NaCu3S2 (R-3m, #166) by LAK (remark: doubtful: it includes the strain energy of another functional's geometry) -> formation energy -0.41 eV/atom
SnCdSeTe (P63mc) by hybrid DFT (HSE06) (remark: doubtful: it includes the strain energy of another functional's geometry) -> formation energy -0.36 eV/atom
W2FeSn (I4/mmm, #139) by DFT (r2SCAN) -> formation energy 0.07 eV/atom
BiNi4O8 (R-3m) by DFT (r2SCAN) -> formation energy -1.01 eV/atom
YVN2 (P63/mmc) by optPBE-vdW (remark: doubtful: it includes the strain energy of another functional's geometry) -> formation energy -1.35 eV/atom
TaPCl (Cm, #8) by DFT (r2SCAN) (remark: doubtful: it includes the strain energy of another functional's geometry) -> formation energy -0.70 eV/atom
RuNiCu9Al (P3m1, #156) by PET-OMat-S (machine-learned potential) -> formation energy 0.06 eV/atom
Hf3MoC4 (Pm-3m) by PET-OMAD-S (machine-learned potential) -> formation energy -0.74 eV/atom
Mg2ZnCdSe4 (Cm, #8) by hybrid DFT (HSE06) -> formation energy -1.11 eV/atom
Sr2HoTaO6 (P2_1/c, #14) by DFT-PBEsol -> formation energy -3.27 eV/atom
Ti3Ru (Immm) by DFT (r2SCAN) -> formation energy -0.44 eV/atom
InGaAl2O6 (C2/c, #15) by DFT (r2SCAN) -> formation energy -2.54 eV/atom